Simulation summary

Pb2AlTaO6 [Fm-3m] / r²SCAN / high-frequency dielectric constant 5.88 / min. optical phonon freq. (Γ point) 12 cm^-1 / maximum zone-center phonon frequency with LO-TO splitting 832 cm^-1
BaSiN2 [C2/c, No. 15] / r²SCAN / high-frequency dielectric constant 4.49 / min. optical phonon freq. (Γ point) 45 cm^-1 / maximum zone-center phonon frequency with LO-TO splitting 923 cm^-1 / average frequency of the IR-active modes 61 cm^-1
NaBiCl4 [P-1, No. 2] / r²SCAN / high-frequency dielectric constant 3.63 / min. optical phonon freq. (Γ point) 35 cm^-1 / maximum zone-center phonon frequency with LO-TO splitting 287 cm^-1 / average frequency of the IR-active modes 53 cm^-1
Tl2Sb2S [P31m, No. 157] / r²SCAN / high-frequency dielectric constant 14.87
WMoO6 [P1, No. 1] / r²SCAN / high-frequency dielectric constant 5.51
KNaAl2Te4 [I422] / r²SCAN / high-frequency dielectric constant 6.11
PbF4 [I4/mmm, No. 139] / r²SCAN / high-frequency dielectric constant 2.77 / min. optical phonon freq. (Γ point) 114 cm^-1 / maximum zone-center phonon frequency with LO-TO splitting 633 cm^-1 / dielectric factor 1/ε∞ − 1/ε0 in the Fröhlich coupling 0.256
epsilon-VO(PO4) [Cc, No. 9] / r²SCAN / high-frequency dielectric constant 4.25 / min. optical phonon freq. (Γ point) 107 cm^-1 / maximum zone-center phonon frequency with LO-TO splitting 1202 cm^-1
TlC2O2 [Fmmm] / r²SCAN / high-frequency dielectric constant 3.82
TlLuSe2 [R-3m, No. 166] / r²SCAN / high-frequency dielectric constant 7.56
KSmHf2O6 [Pmn21] / r²SCAN / high-frequency dielectric constant 4.22 / min. optical phonon freq. (Γ point) 82 cm^-1 / maximum zone-center phonon frequency with LO-TO splitting 802 cm^-1 / average frequency of the IR-active modes 204 cm^-1
KBF4 [P-421c] / r²SCAN / high-frequency dielectric constant 1.76 / min. optical phonon freq. (Γ point) 33 cm^-1 / maximum zone-center phonon frequency with LO-TO splitting 1147 cm^-1
Cs2NaBAs2 [Immm, No. 71] / r²SCAN / high-frequency dielectric constant 4.69
In2GaAlP4 [I-42m, No. 121] / r²SCAN / high-frequency dielectric constant 8.94 / min. optical phonon freq. (Γ point) 89 cm^-1 / maximum zone-center phonon frequency with LO-TO splitting 427 cm^-1
LiMnO4 [Cmcm, No. 63] / r²SCAN / high-frequency dielectric constant 3.59 / frequency of the lowest-lying optical mode 99 cm^-1 / maximum zone-center phonon frequency with LO-TO splitting 1046 cm^-1 / frequency of Li vibrating in phase with its periodic images 308 cm^-1
Cs8Hf4SbF21 [P3m1, No. 156] / r²SCAN / high-frequency dielectric constant 2.77 / frequency of the lowest-lying optical mode 13 cm^-1 / maximum zone-center phonon frequency with LO-TO splitting 576 cm^-1 / maximum principal refractive index n_max 1.85 / largest principal Born effective charge of Hf 10.05 e